DFT results

| crystal | space group | case | theory | remark | result |
|---|---|---|---|---|---|
| Zn2Cd2MgS5 | Imm2 | -0.5% equibiaxial strain in (001) | PET-OMat-S (machine-learned potential) | - | energy relative to the unstrained cell 0.228 meV/atom; mean in-plane stress, positive in tension -0.317 GPa |
| YAu2GaAl | P4/nmm | -0.8% biaxial strain in the (001) plane | DFT-PBEsol | doubtful | energy relative to the unstrained cell 0.868 meV/atom |
| ZnBeS2 | P-4m2 | uniaxially strained by -1.5% along [001] | DFT-PBEsol | - | energy relative to the unstrained cell 1.086 meV/atom; uniaxial stress, positive in tension -1.251 GPa |
| In2Ga4NP4As | P1 | -1% biaxial strain in the (100) plane | DFT-r2SCAN | - | energy relative to the unstrained cell 2.048 meV/atom; mean in-plane stress, positive in tension -1.621 GPa |
| Rh4Y3CeP4 | C2 | +2% equibiaxial strain in (001) | DFT-PBEsol | - | energy relative to the unstrained cell 9.648 meV/atom; mean in-plane stress, positive in tension 4.195 GPa |
| Nb6Mg3O11 | P-3m1 | -1.5% equibiaxial strain in (0001) | MACE-MPA-0 (machine-learned potential) | - | energy relative to the unstrained cell 4.755 meV/atom; mean in-plane stress, positive in tension -4.264 GPa |
| HfZrTi2Si8 | Pm | +1.6% biaxial strain in the (100) plane | SevenNet-l3i5 (machine-learned potential) | - | energy relative to the unstrained cell 4.722 meV/atom; mean in-plane stress, positive in tension 3.030 GPa |
| A15 IrV3 | - | uniaxially strained by +3% along [001], zero transverse strain | SevenNet-0 (machine-learned potential) | - | energy relative to the unstrained cell 8.387 meV/atom; uniaxial stress, positive in tension 6.396 GPa |